Simulation summary

According to DFT-r2SCAN, SrRhZn2 (Cmcm) has a minimum rhodium–zinc bond distance d_min of 2.55 Å and a minimum strontium–rhodium bond distance d_min of 3.08 Å.
According to an independent-particle absorption spectrum (r2SCAN, shifted to HSE06's gap), TcLaO5 (Cc) has a calculated absorption onset relative to the band gap of 0.31 eV, a Δn(589 nm) of 0.442 and a real part of the complex refractive index at 589 nm of 2.49.
At the r2SCAN+SOC level, Zn2BaSb2 (Pnma) (remark: The undoped crystal's own electrons and holes change the coefficient by 10 μV/K or more up to 10¹⁹ per cm³ at 300 K, up to 10²⁰ at 600 K and up to 10²⁰ at 900 K, and the second set's often at heavier doping and lower temperature too. Those values, of which some even have their sign reversed, hang on the overlap, and on giving electrons and holes the same relaxation time. r2SCAN can close a real gap. HSE06 gives these bands a gap of 0.05 eV) shows a thermopower S (undoped, a direction, 300 K) of 64 μV K⁻¹, a thermopower S (undoped, a direction, 600 K) of 91 μV K⁻¹, a thermopower S (undoped, a direction, 900 K) of 94 μV K⁻¹, an intrinsic b-axis thermopower at 300 K of -117 μV K⁻¹, an intrinsic b-axis thermopower at 600 K of -138 μV K⁻¹ and an intrinsic b-axis thermopower at 900 K of -138 μV K⁻¹.
At the HSE06+SOC level, MgBi4O8 (P-1) shows a carrier concentration n = p in the undoped material at 900 K of 8.5e+15 cm⁻³.
At the DFT-r2SCAN level, Pt4La3Si4 (Immm) shows a spectral width of the indefinite-permittivity range of 0.00 eV and an average interband dielectric loss factor ε″ over the 800–2500 nm band of 30.
At the DFT-r2SCAN level, CuMn4Hf5 (P4/mmm) shows a net magnetic moment μ of 0.2 μ_B/atom.
According to DFT-r2SCAN, FeHf2Ge (P21/m) has a DOS at EF with SOC of 0.45 per eV per atom.
At the DFT-r2SCAN level, Al8Mn4La (I4/mmm) shows a √⟨u²⟩ per Cartesian component for La at 298 K of 0.070 Å, a √⟨u²⟩ per Cartesian component for Mn at 298 K of 0.069 Å and a √⟨u²⟩ per Cartesian component for Al at 298 K of 0.081 Å.